compound & space group & case & functional & remark & result \\
\hline
yttrium platinum germanide (Y$_3$Pt$_4$Ge$_6$) & P2$_1$/m, no. 11 & hydrogen in an interstitial position (H$_{i}$) & r2SCAN meta-GGA & - & binding energy of one added H atom 0.14 eV; volume that one added H atom takes up 0.2 Å³; change of the cell's net moment with one H atom added 0.00 μB \\
Zn2InAs2 & P-3m1 & - & r2SCAN meta-GGA & - & electrons per atom (filled shells, Zn 3d) 10; band centre from the Fermi level (filled shells, Zn 3d) -7.55 eV; electrons per atom (filled shells, In 5s) 1.4; band centre from the Fermi level (filled shells, In 5s) -4.30 eV; electrons per atom (filled shells, In 5p) 1.4; electrons per atom (filled shells, As 4s) 1.7 \\
melt-quenched amorphous (TiO$_2$)$_{0.72}$(La$_2$O$_3$)$_{0.22}$(HfO$_2$)$_{0.061}$ & - & - & r2SCAN+rVV10 & a learned potential made the glass & density 5.234 g/cm³; Young's modulus 106 GPa; mean coordination of the cations 6.33; mean bond length 2.200 Å; formation energy -3.57 eV/atom \\
OsSbS & P2$_1$/c, no. 14 & - & r2SCAN meta-GGA & - & field gradient Vzz (Sb) 42.6 ×10²¹ V/m²; field gradient's asymmetry (Sb) 0.14; quadrupole coupling size (Sb) 559 MHz; highest NQR line (Sb) 167 MHz; field gradient Vzz (S) -2.60 ×10²¹ V/m²; field gradient's asymmetry (S) 0.76 \\